First-principles data

orthorhombic Cs3Bi5Cu2S10 (Pnnm) | r2SCAN+rVV10 | elastic constant (C44) 17.8 GPa | elastic constant (C55) 27.7 GPa | elastic constant (C66) 14.1 GPa
monoclinic YZr5P6 (C2/m) | DFT-r2SCAN | elastic constant (C11) 232 GPa | elastic constant (C12) 68.2 GPa | elastic constant (C13) 96.6 GPa | elastic constant (C22) 234 GPa | elastic constant (C23) 96.3 GPa | elastic constant (C33) 204 GPa
orthorhombic Er3FeGe3 (Cmcm) | DFT-r2SCAN | elastic constant (C44) 50.1 GPa | elastic constant (C55) 71.4 GPa | elastic constant (C66) 55.5 GPa
orthorhombic YAu3Al2 (Cmmm) | DFT-r2SCAN | elastic constant (C44) 56.0 GPa | elastic constant (C55) 47.7 GPa | elastic constant (C66) 48.2 GPa